Simulation summary

monoclinic W3MoS5Te3 (Pm, #6), chlorine-for-sulfur substitution (Cl_S) (site 4 of 5), substitution level 1/10 by MACE-MPA-0+D3(BJ) (machine-learned potential) -> energy of substitution 0.49 eV
orthorhombic Cd5S3Se2 (Immm, #71), chlorine-for-sulfur substitution (Cl_S) (site 1 of 2), substitution level 1/9 by r2SCAN+SOC (remark: doubtful: it includes the strain energy of another functional's geometry) -> energy of substitution -0.57 eV
ScInO3 (R3), Ge substituting for In (site 1 of 2), 1 in 8 by DFT-r2SCAN -> energy of substitution 2.49 eV
monoclinic Au7Ag5 (C2/m, #12), lead-for-silver substitution (Pb_Ag) (next to 5 Ag and 7 Au), substitution level 1/15 by DFT-PBEsol -> energy of substitution 0.57 eV
monoclinic SrCaPb2Te4 (P2/m, #10), tin-for-lead substitution (Sn_Pb) (site 1 of 2), substitution level 1/8 by optPBE-vdW (remark: doubtful: it includes the strain energy of another functional's geometry) -> energy of substitution 0.35 eV
tetragonal Ga4SnSb2Se (I-42m, #121), tellurium-for-antimony substitution (Te_Sb), substitution level 1/8 by MACE-MPA-0+D3(BJ) (machine-learned potential) -> energy of substitution -0.37 eV
trigonal Zr5Ge3O (P-31m, #162), hafnium-for-zirconium substitution (Hf_Zr) (8-fold site), substitution level 1/30 by PET-OMat-S (machine-learned potential) -> energy of substitution 0.26 eV
TiS (P-6m2), Au substituting for Ti, 1 in 18 by DFT-PBEsol -> energy of substitution 4.62 eV
ScInN2 (R3m), O substituting for N (site 2 of 8), 1 in 24 by DFT-HSE06 (remark: doubtful: it includes the strain energy of another functional's geometry) -> energy of substitution -2.36 eV
La2Zr2O7 pyrochlore, gadolinium-for-lanthanum substitution (Gd_La), substitution level 1/8 by PET-OMat-S (machine-learned potential) -> energy of substitution 0.33 eV
NiAs-type AlAs (P63/mmc), B substituting for Al, 1 in 18 by DFT-PBEsol -> energy of substitution 2.58 eV
orthorhombic Ag3PSe4 (Pmn21, #31), beryllium-for-phosphorus substitution (Be_P), substitution level 1/4 by DFT-r2SCAN -> energy of substitution 0.33 eV